When Al3 As6 Ga2 In1 in P3m1, no. 156 ((0001) plane strained biaxially by +4.5%) is calculated with HSE06, the computed E_gap is 0.80 eV.
We ran GW (G₀W₀@HSE06) on Cd2 O6 P1 Y1 in R-3, no. 148 and found that its computed lowest direct bandgap is 4.200 eV.
We ran PBEsol on Ge4 Ir1 Ni1 in P4/mmm, no. 123 and found that its enthalpy of formation is -0.25 eV/atom.
When Ba5 Cr1 N5 in C2/m, no. 12 (at a temperature of 300 K) is calculated with r²SCAN+rVV10, the 50% thermal conductivity accumulation frequency at 100 nm grain size is 36 1/cm and the 90% thermal conductivity accumulation frequency at 100 nm grain size is 113 1/cm.